[DFT-r2SCAN] Y2NiAuGa4 (Amm2): elastic stiffness constant C44 = 52.9 GPa, elastic stiffness constant C55 = 62.4 GPa, elastic stiffness constant C66 = 88.0 GPa
[r2SCAN+rVV10 with HSE06 band edges] fluorite calcium fluoride (110)/cubic silver hexafluoroantimonate (110) interface: E_v(film) - E_v(substrate) = -1.73 eV, E_c(film) - E_c(substrate) = 4.43 eV
[DFT-r2SCAN] CaYPtCu (Amm2): elastic stiffness constant C44 = 30.3 GPa, elastic stiffness constant C55 = 34.2 GPa, elastic stiffness constant C66 = 31.5 GPa
[r2SCAN with HSE06 band edges] Ti2Pt2SnSi (Pm), Ga on Si's site, site 1a at 0.25 0 0.24: (0/-) charge transition level above the VBM = 0.03 eV, (0/-) charge transition level below the CBM = 1.41 eV
[DFT-r2SCAN] Sr2YPdO6 (No. 225): theoretical E_g (insulating spin channel) = 2.52 eV
[PET-OMat-S (machine-learned potential)] Mo3Pt2Cu3 (P-4m2): wavenumber of the lowest-lying optical phonon at the Brillouin zone centre (negative if imaginary) = 88.69 1/cm
[DFT-r2SCAN] RbPaO2S (P4mm): volume per atom = 21 Å³/atom
[DFT-PBEsol] TaNbMnB4 (No. 44): electronic DOS in a window of about ±0.2 eV centered on the Fermi energy = 0.291 states/eV per atom, spin polarisation in the vicinity of the Fermi level = -10.85 %, modulus of rigidity (Hill average) = 202.3 GPa, VRH-averaged elastic modulus E = 491.3 GPa, largest atomic spin magnetic moment = 2.007 Bohr magnetons, Poisson's ratio (Voigt–Reuss–Hill average) = 0.214
[r2SCAN + SOC] Ag3Ga(PO4)2 (No. 12), free carriers (electrons): Seebeck coefficient (1e+18 cm⁻³ doping, 600 K) = -497 uV/K, Seebeck coefficient (1e+19 cm⁻³ doping, 600 K) = -302 uV/K, Seebeck coefficient (1e+20 cm⁻³ doping, 600 K) = -127 uV/K
[r2SCAN with HSE06 band edges] Ga8SbAs7 (No. 216), substitutional Cr impurity at the Ga site, 16e site, x = 0.13, y = 0.13, z = 0.13, in the growth limit that most favours the defect: E_form at the VBM (q = 0) = 1.19 eV, E_form at the VBM (q = -1) = 1.98 eV
[DFT-r2SCAN] Sr2Zn17 (No. 166): 3d orbital population per Zn atom (occupied states) = 10, centroid of the occupied Zn 3d PDOS (E_F = 0) = -7.62 eV
[DFT-PBEsol] Ba3SiS4O (No. 160): volume per atom = 27 Å³/atom
[DFT-r2SCAN] Sc4SiN3 (No. 194): formation energy from the elements = -1.8 eV atom⁻¹
[r2SCAN+rVV10] Rb2MgHg2Se4 (C2/m): ⟨q_Bader⟩(Rb) = 0.80 e, ⟨q_Bader⟩(Mg) = 1.67 e, ⟨q_Bader⟩(Hg) = 0.32 e, ⟨q_Bader⟩(Se) = -0.98 e
[DFT-r2SCAN] La2CrGa6 (Fm-3m): average QTAIM atomic volume of La = 22.5 Å^3, average QTAIM atomic volume of Cr = 14.8 Å^3, average QTAIM atomic volume of Ga = 21.1 Å^3
[DFT-r2SCAN] InGa2N3 (No. 9) (remark: signs depend on the cell's orientation): linear electrooptic coefficient r33 (electronic only) = -0.20 pm/V, linear electrooptic coefficient r11 (electronic only) = -0.16 pm/V, linear electrooptic coefficient r62 (electronic only) = 0.28 pm/V, linear electrooptic coefficient r21 (electronic only) = 0.28 pm/V, linear electrooptic coefficient r13 (electronic only) = -0.17 pm/V, linear electrooptic coefficient r51 (electronic only) = -0.17 pm/V